Computed values

With GGA-PBE, we obtain for the (11-20) surface of Cd2SSe (R-3m) (6.0 Å film) a computed band gap of 0.00 eV.
With r²SCAN, we obtain for AuF2K (I4_1/amd) a density of 5.77 g/cm³ and a cohesive energy of 3.24 eV/atom.
With GGA-PBEsol, we obtain for Ga on the Al site (GaAl) (site 3 of 4) in Al5Cu3 (Pmm2) (20% Ga substitution) a density of states within about 0.4 eV of the Fermi level of 0.330 states/eV per atom.
With r2SCAN+U, we obtain for CrGe2O6 (Amm2) (remark: the magnetic order is undecided) a largest atomic moment of 1.83 μB and a lead of parallel spins over the best other order of 0.0 meV per magnetic atom.